Computed values

## Ta(110)/1L GeS junction
r²SCAN+rVV10 results
remark: the sheet didn't stay whole
unrelaxed work of separation W$_{sep}$: 5.231 J/m2
interlayer spacing at the contact: 2.156 Å
work function Φ of the contact: 4.994 eV
ΔE$_{vac}$ on adding the sheet: -0.243 eV

## monolayer WSe2 on Ir(110)
r²SCAN+rVV10 results
unrelaxed work of separation W$_{sep}$: 1.31 J/m2
interlayer spacing at the contact: 2.37 Å
work function Φ of the contact: 4.98 eV